Calculated properties

| formula | space group | theory | result |
|---|---|---|---|
| AuCl2 | Cmce | optB88-vdW | unit cell volume (Z = 4) 306.9 Å³ |
| Rb2PdAgF6 | I4/mmm | DFT-PBEsol | unit cell volume (20 atoms) 324.0 Å³; volume per atom 16.20 Å³ |
| ordered K0.5Na0.5NbO3 | Cm | DFT-r2SCAN | unit cell volume (20 atoms) 254.6 Å³ |
| TlNi2GeO3(AsO4) | R-3 | r2SCAN+U | unit cell volume (hexagonal axes, 72 atoms) 938.9 Å³ |
| Mg3Zn12SnSe16 | I-43m | r2SCANh | unit cell volume 1548 Å³; number of formula units Z 2 |
| ordered Al0.75Ga0.25N | P-43m | DFT (LDA) | unit cell volume 83.77 Å³; number of atoms in the cell 8 |
| hawleyite (CdS) | - | DFT-PBEsol | unit cell volume 197.6 Å³; number of formula units Z 4 |
| Hg4SSeTe2 | Pmm2 | DFT-PBE | unit cell volume 208.1 Å³; number of formula units Z 1 |
| PbTe | P6_3/mmc | HSE03 | unit cell volume 141.1 Å³; number of formula units Z 2 |
| ordered Hf0.5Ti0.5Si0.5Ge0.5 | Pmmm | DFT-PBE | unit cell volume 68.05 Å³; number of atoms in the cell 4 |
| rhombohedral Sb | R-3m | DFT (LDA) | unit cell volume (hexagonal axes) 178.1 Å³; number of atoms in the cell 6 |
| Ta2NbCo6Ga3 | Immm | DFT-HSE06 | unit cell volume 314.8 Å³; number of atoms in the cell 24 |
| Hg2Zn4S3Se3 | P3m1 | MACE-MPA-0+D3(BJ) (machine-learned potential) | unit cell volume 278.6 Å³; number of formula units Z 1 |
| ZnSe | P4_2/mnm | PET-OMAD-S (machine-learned potential) | unit cell volume 188.3 Å³; number of atoms in the cell 8 |
| Mo3S4Te2 | Cm | rVV10 | unit cell volume (18 atoms) 378.9 Å³; volume per atom 21.05 Å³ |
| SiGe | P3m1 | GFN1-xTB (tight binding) | unit cell volume 139.1 Å³; number of formula units Z 3 |
| Ti2SiMoC4 | P3m1 | DFT-PBEsol | unit cell volume 194.3 Å³; number of atoms in the cell 16; volume per atom 12.14 Å³ |
| BaAu2SnSeS3 | P1 | DFT-r2SCAN | unit cell volume (Z = 1) 220.7 Å³; volume per atom 27.59 Å³ |
| CsPdBr3 | C2/m | DFT (LDA) | unit cell volume (20 atoms) 650.9 Å³ |
| CsCrI3 | Pbcn | r2SCAN+rVV10 | unit cell volume (Z = 4) 774.0 Å³ |
| CrB-type YCo | - | DFT-HSE06 | unit cell volume 176.3 Å³; number of atoms in the cell 8; volume per atom 22.03 Å³ |
| LiMnCrF6 | P4_2nm | DFT-HSE06 | unit cell volume (18 atoms) 208.4 Å³ |
| anti-CdI2-type Ti2O | P-3m1 | DFT-r2SCAN | unit cell volume (3 atoms) 36.32 Å³; volume per atom 12.11 Å³ |
| BaSrZr2O6 | Imm2 | DFT-PBEsol | unit cell volume 282.9 Å³; number of formula units Z 2; volume per atom 14.14 Å³ |
| GeO2 | P2_1/c | r2SCAN+rVV10 | unit cell volume (24 atoms) 336.8 Å³ |
| CuZrP2 | P4/nmm | MS2 | unit cell volume (Z = 2) 119.5 Å³ |
| Na15U2P3 | R-3m | DFT-r2SCAN | unit cell volume (hexagonal axes) 2135 Å³; number of formula units Z 3 |
| ZrSeTe | P6_3mc | rev-vdW-DF2 | unit cell volume 171.5 Å³; number of formula units Z 2; volume per atom 28.59 Å³ |
| Na4UO5 | I4/m | DFT-r2SCAN | unit cell volume (Z = 2) 259.6 Å³; volume per atom 12.98 Å³ |
| Ag2TaNbO6 | R3 | MACE-MPA-0 (machine-learned potential) | unit cell volume (hexagonal axes) 427.8 Å³; number of formula units Z 3; volume per atom 14.26 Å³ |
| layered double perovskite Cs4Bi2CdCl12 | - | r2SCAN+rVV10 | unit cell volume (hexagonal axes, 57 atoms) 1814 Å³ |
| KBi5S8 | Cm | DFT-HSE06 | unit cell volume (28 atoms) 846.7 Å³ |